Calculated properties

We ran r²SCAN on GaCoTi (P-62m, no. 189) and found that its density is 7.27 g/cm³, its energy above competing phases is 34 meV/atom and its cohesive energy is 4.55 eV/atom. When CoLuO3 perovskite (Pnma, no. 62) is calculated with r²SCAN, the density is 9.44 g/cm³ and the cohesive energy is 6.10 eV/atom. When GeICl2 (C2/m, no. 12) is calculated with rev-vdW-DF2, the density is 3.15 g/cm³ and the energy above competing phases is 66 meV/atom. When BaRa3Si2O4 (P21/m, no. 11) (spin-restricted) is calculated with r²SCAN, the density is 6.43 g/cm³ and the cohesive energy is 5.01 eV/atom. When BaTiS2 (P21/m) is calculated with r²SCAN, the density is 4.32 g/cm³, the energy above competing phases is 176 meV/atom, the cohesive energy is 5.02 eV/atom and the states at Fermi level is 0.33 per eV per atom. When VTa3Te2 (Pmma, no. 51) (spin-restricted) is calculated with r2SCAN+rVV10, the density is 11.26 g/cm³, the cohesive energy is 6.01 eV/atom and the states at Fermi level is 0.841 per eV per atom. We ran r²SCAN on half-Heusler ScNiSb (F-43m) and found that its density is 6.67 g/cm³, its energy above competing phases is -239 meV/atom and its cohesive energy is 4.73 eV/atom. We ran r²SCAN on NaSi2O5H (Pc, no. 7) and found that its density is 2.33 g/cm³ and its cohesive energy is 5.51 eV/atom. We ran r2SCAN+U on CrInCs2Cl6 (Fm-3m, no. 225) and found that its density is 3.55 g/cm³ and its energy above competing phases is 25 meV/atom. We ran r2SCAN+rVV10 on Nb2CI2 (R-3m, no. 166) and found that its density is 7.02 g/cm³, its cohesive energy is 5.18 eV/atom and its states at Fermi level is 0.396 per eV per atom. We ran GGA-PBE on Gd6S11 (P2, no. 3) and found that its density is 5.80 g/cm³, its energy above competing phases is 55 meV/atom and its cohesive energy is 5.08 eV/atom. We ran r²SCAN on NbTe2 (P63/mmc, no. 194) and found that its density is 6.58 g/cm³, its energy above competing phases is -60 meV/atom, its cohesive energy is 4.19 eV/atom and its states at Fermi level is 0.23 per eV per atom. Experiment gives NbTe2 (hexagonal) a density of 7.6 g/cm³ (298 K). When RaSeO4 (I41/a) is calculated with GGA-PBEsol, the density is 6.16 g/cm³. When SiI2ClF5 (P1, no. 1) is calculated with r2SCAN+D4, the density is 3.35 g/cm³. We ran r²SCAN on Cs4TcAg3P4 (P-43m) and found that its density is 5.25 g/cm³ and its cohesive energy is 2.77 eV/atom. We ran r2SCAN+D4 on tetragonal AgI (P4/nmm, no. 129) and found that its density is 6.13 g/cm³ and its energy above competing phases is -84 meV/atom. Measurements on AgI (phase not stated) find a density of 5.71 g/cm³ (298 K). When AgCs2Br4 (I4/mmm, no. 139) is calculated with r2SCAN+rVV10, the density is 4.55 g/cm³, the energy above competing phases is 26 meV/atom, the cohesive energy is 2.87 eV/atom and the states at Fermi level is 0.42 per eV per atom. We ran r²SCAN on MgNa6SeS3 (Pmn21, no. 31) and found that its density is 2.13 g/cm³, its energy above competing phases is 26 meV/atom and its cohesive energy is 3.11 eV/atom. When Sr3MnN3 (P63/m) is calculated with r²SCAN, the density is 4.49 g/cm³, the energy above competing phases is -35 meV/atom, the cohesive energy is 4.17 eV/atom and the states at Fermi level is 0.46 per eV per atom. We ran r²SCAN on CoTiO3 (R3c) and found that its density is 5.05 g/cm³, its energy above competing phases is 23 meV/atom and its cohesive energy is 6.04 eV/atom. In experiments on CoTiO3 (rhombohedral, R-3), the density is 5 g/cm³ (298 K). We ran r2SCAN+rVV10 on Bi3LiO4I2 (Amm2, no. 38) and found that its density is 7.68 g/cm³, its energy above competing phases is -39 meV/atom and its cohesive energy is 3.69 eV/atom. When CsNiWBr6 (F-43m) is calculated with r2SCAN+rVV10, the density is 5.14 g/cm³, the energy above competing phases is 292 meV/atom and the cohesive energy is 3.24 eV/atom. We ran r²SCAN on Na2OsNbO6 (R-3) and found that its density is 6.14 g/cm³, its energy above competing phases is -1 meV/atom and its cohesive energy is 5.47 eV/atom. When fcc K is calculated with r²SCAN, the density is 0.85 g/cm³, the energy above competing phases is 0 meV/atom, the cohesive energy is 0.85 eV/atom and the states at Fermi level is 0.73 per eV per atom. In the lab, K (bcc, Im-3m) shows a cohesive energy of 21.5 kcal/mol, or 0.932 eV per atom (heat of sublimation). In the lab, K (cubic, Im-3m) shows a density of 862 kg/m³, or 0.862 g/cm³ (298 K). When AgSrNaC4 (R3m, no. 160) is calculated with r²SCAN, the density is 2.61 g/cm³, the energy above competing phases is 374 meV/atom and the cohesive energy is 4.90 eV/atom. When FeMgLiF6 (P-31c, no. 163) is calculated with r²SCAN, the density is 3.59 g/cm³ and the cohesive energy is 4.61 eV/atom. We ran r²SCAN on MoTi3C4 (P4/mmm, no. 123) and found that its density is 5.88 g/cm³, its cohesive energy is 7.01 eV/atom and its states at Fermi level is 0.40 per eV per atom. When AuNa (P63/mmc, no. 194) is calculated with r²SCAN, the density is 8.60 g/cm³, the cohesive energy is 2.60 eV/atom and the states at Fermi level is 0.265 per eV per atom. We ran GGA-PBE on AuGd3O6 (P-1, no. 2) and found that its density is 8.81 g/cm³, its energy above competing phases is -14 meV/atom and its cohesive energy is 5.95 eV/atom. We ran r2SCAN+rVV10 on ZnSb2O4 (I222, no. 23) and found that its density is 5.83 g/cm³, its energy above competing phases is 50 meV/atom and its cohesive energy is 4.14 eV/atom. We ran r²SCAN on zinc-blende MnO and found that its density is 4.61 g/cm³, its energy above competing phases is -88 meV/atom and its cohesive energy is 4.95 eV/atom. In experiments on MnO (cubic, Fm-3m), the cohesive energy is 4.76 eV per atom (atomization enthalpy at 298 K, thermochemical cycle). In experiments on MnO (manganosite, cubic, Fm-3m), the density is 5.37 g/cm³. When YTe (P63/mmc, no. 194) is calculated with GGA-PBE, the density is 6.09 g/cm³, the cohesive energy is 4.59 eV/atom and the states at Fermi level is 0.55 per eV per atom.